DFT results

Within r²SCAN, the (210) facet of cubic perovskite SrZrO3 (half a layer of SrO termination above ZrO2) is found to have an E_CBM − ESS (lowest unoccupied surface state) of 0.24 eV and a tensile surface stress τ averaged over in-plane directions of 2.0 N/m. The (100) facet of Te3SeO8 (#2) (O termination above O, half a layer of Te and SeO) was studied in r²SCAN+rVV10, where its E_CBM − ESS (lowest unoccupied surface state) equals 0.26 eV and its tensile surface stress τ averaged over in-plane directions equals 0.0 N/m. The (10-12) facet of Mg2ZnO3 (#164) (Mg2ZnO3 termination above Mg2ZnO3) was studied in r²SCAN, where its E_CBM − ESS (lowest unoccupied surface state) equals 0.47 eV and its tensile surface stress τ averaged over in-plane directions equals 3.8 N/m.